{"formula": "doubly substituted AuAl2 (Au → Pt at 1 of 7 Au sites, Al → Zn at 4 of 14 Al sites)", "xc": "r2SCAN", "relative volume change upon formation from the pure elements [%]": 12.0, "ΔHf [eV/atom]": -0.458, "E_hull (compound itself excluded from the hull) [eV/atom]": 0.016}
{"formula": "FeVTe4 (iron vanadium telluride)", "sg": "#31", "xc": "r2SCAN+rVV10", "E_hull [meV/atom]": 71, "atomization energy per atom [eV atom⁻¹]": 3.57, "total DOS at the Fermi energy [per eV per atom]": 0.38, "bare electronic specific heat coefficient γ [mJ/(mol K²)]": 5.34, "mass per unit volume [g/cm³]": 6.85, "DFT+SOC formation energy [eV atom⁻¹]": -0.253}
{"formula": "Ag3Sb with 1 of 18 Ag atoms replaced by Cu", "xc": "r2SCAN", "relative volume change upon formation from the pure elements [%]": -6.86, "ΔHf [eV/atom]": 0.0608, "E_hull (compound itself excluded from the hull) [eV/atom]": 0.061}
{"formula": "Ni-B amorphous alloy (26 at.% B, balance Ni)", "xc": "r2SCAN", "remark": "a learned potential made the glass", "phonon entropy at 300 K [k_B per atom]": 2.92, "phonon zero-point energy [meV/atom]": 51.3}
{"formula": "Mn2Al3Si2 (manganese aluminum silicide)", "sg": "#8", "xc": "PBEsol+DMFT", "Sommerfeld constant [mJ/(mol K²)]": 14.455}
{"formula": "VCoAs (vanadium cobalt arsenide)", "sg": "#62", "case": "(001) facet, 6.8 Å film", "xc": "PBEsol+DMFT", "Sommerfeld constant [mJ/(mol K²)]": 17.505}
{"formula": "AgAlP2S6", "sg": "C2", "xc": "r2SCAN+rVV10", "CV at 50 K [J/(mol K)]": 50, "CV at 100 K [J/(mol K)]": 112, "CV at 200 K [J/(mol K)]": 182, "CV at 298 K [J/(mol K)]": 212, "CV at 600 K [J/(mol K)]": 238, "CV at 1000 K [J/(mol K)]": 245}
{"formula": "columbium (Nb)", "sg": "#227", "case": "(111) facet, 6.6 Å film", "xc": "PBEsol+DMFT", "Sommerfeld constant [mJ/(mol K²)]": 2.313}
{"formula": "LaIr2B2C", "sg": "#139", "xc": "r2SCAN", "E_hull [meV/atom]": 68, "atomization energy per atom [eV atom⁻¹]": 7.00, "total DOS at the Fermi energy [per eV per atom]": 0.37, "bare electronic specific heat coefficient γ [mJ/(mol K²)]": 5.28, "mass per unit volume [g/cm³]": 11.74, "DFT+SOC formation energy [eV atom⁻¹]": -0.634}
{"formula": "Ni2TiAl", "sg": "Fm-3m", "xc": "r2SCAN with the coupling to phonons", "Sommerfeld constant γ from r2SCAN [mJ/(mol K²)]": 12.45, "expt.": "Sommerfeld coefficient = 13.368 mJ/(mol K²) (Heusler)"}
{"formula": "Ru2HfSi (ruthenium hafnium silicide)", "sg": "#123", "xc": "PBEsol+DMFT", "Sommerfeld constant [mJ/(mol K²)]": 0.808}
{"formula": "In3SnS6 (indium tin sulfide)", "sg": "#11", "xc": "r2SCAN+rVV10", "E_hull [meV/atom]": 87, "atomization energy per atom [eV atom⁻¹]": 3.61, "total DOS at the Fermi energy [per eV per atom]": 0.09, "bare electronic specific heat coefficient γ [mJ/(mol K²)]": 2.1, "mass per unit volume [g/cm³]": 5.04, "DFT+SOC formation energy [eV atom⁻¹]": -0.620}
{"formula": "alpha-quartz SiO2", "sg": "P3221", "case": "at 3 GPa", "xc": "PET-OMAD-S (machine-learned potential)", "standard entropy at 298.15 K [J/(mol K)]": 42.66, "expt.": "SiO2 (alpha quartz, P3121) at ambient pressure: standard entropy = 41.8 J/(mol K)"}
{"formula": "intermetallic YMg14Hf", "sg": "#38", "xc": "r2SCAN", "E_hull [meV/atom]": 79, "atomization energy per atom [eV atom⁻¹]": 2.10, "total DOS at the Fermi energy [per eV per atom]": 0.53, "bare electronic specific heat coefficient γ [mJ/(mol K²)]": 20.0, "mass per unit volume [g/cm³]": 2.71, "DFT+SOC formation energy [eV atom⁻¹]": 0.052}
{"formula": "FePd2Au", "sg": "P4/mmm", "xc": "r2SCAN", "E_hull [meV/atom]": 23, "atomization energy per atom [eV atom⁻¹]": 4.21, "total DOS at the Fermi energy [per eV per atom]": 0.32, "bare electronic specific heat coefficient γ [mJ/(mol K²)]": 3.00, "mass per unit volume [g/cm³]": 12.85, "DFT+SOC formation energy [eV atom⁻¹]": -0.147}
{"formula": "intermetallic MnInAl", "sg": "#131", "xc": "PBEsol+DMFT", "remark": "not the ground state", "Sommerfeld constant [mJ/(mol K²)]": 47.64}
{"formula": "Cd4Te3S", "sg": "#25", "xc": "r2SCAN+rVV10", "CV at 50 K [J/(mol K)]": 96.8, "CV at 100 K [J/(mol K)]": 153.6, "CV at 200 K [J/(mol K)]": 184.8, "CV at 298 K [J/(mol K)]": 192.8, "CV at 600 K [J/(mol K)]": 197.6, "CV at 1000 K [J/(mol K)]": 199.2}
{"formula": "LaRhTe (lanthanum rhodium telluride)", "sg": "#216", "xc": "r2SCAN", "lowest optical-branch frequency at the BZ center (negative for an imaginary mode) [1/cm]": 82.49, "mean linear thermal expansivity at 300 K [10⁻⁶/K]": 16.63, "Grüneisen parameter at 300 K": 2.914, "molar heat capacity at constant pressure and 300 K [J/(mol K)]": 76.35, "standard entropy at 298.15 K [J/(mol K)]": 133.65}
{"formula": "intermetallic Ta2FeAl3", "sg": "#194", "xc": "r2SCAN", "E_hull [meV/atom]": 0.0, "atomization energy per atom [eV atom⁻¹]": 5.60, "total DOS at the Fermi energy [per eV per atom]": 0.36, "bare electronic specific heat coefficient γ [mJ/(mol K²)]": 5.10, "mass per unit volume [g/cm³]": 9.29, "DFT+SOC formation energy [eV atom⁻¹]": -0.373}
{"formula": "intermetallic Mn3Co4Al", "sg": "#139", "xc": "r2SCAN", "E_hull [meV/atom]": 45, "atomization energy per atom [eV atom⁻¹]": 4.25, "total DOS at the Fermi energy [per eV per atom]": 0.52, "bare electronic specific heat coefficient γ [mJ/(mol K²)]": 9.92, "mass per unit volume [g/cm³]": 7.79}
{"formula": "Sr3Al2P4", "sg": "C2/c", "xc": "r2SCAN", "vibrational entropy S_vib at T = 50 K [J/(mol K)]": 25.2, "vibrational entropy S_vib at T = 100 K [J/(mol K)]": 83.7, "vibrational entropy S_vib at T = 200 K [J/(mol K)]": 189.0, "vibrational entropy S_vib at T = 298 K [J/(mol K)]": 266.4, "vibrational entropy S_vib at T = 600 K [J/(mol K)]": 414.9, "vibrational entropy S_vib at T = 1000 K [J/(mol K)]": 527.4}
{"formula": "orthorhombic molybdenum hemicarbide", "case": "spin-orbit: if heavy", "xc": "r2SCAN with the coupling to phonons", "linear specific heat coefficient γel (r2SCAN, incl. any SOC correction) [mJ/(mol K²)]": 6.40, "expt.": "Sommerfeld coefficient = 3.41 mJ/(mol K²) for MoC0.5 (α-Mo2C, orthorhombic, carbon ordered, low-temperature heat capacity)"}
{"formula": "LiZrCoSi (lithium zirconium cobalt silicide)", "sg": "#215", "xc": "PBEsol+DMFT", "Sommerfeld constant [mJ/(mol K²)]": 4.788}
{"formula": "FeCrTe5", "sg": "Pnnm", "xc": "PET-OMat, harmonic, at constant volume, on a structure that the potential relaxed and DFT didn't", "harmonic heat capacity at 298 K by a learned potential [J/(mol K)]": 166.6}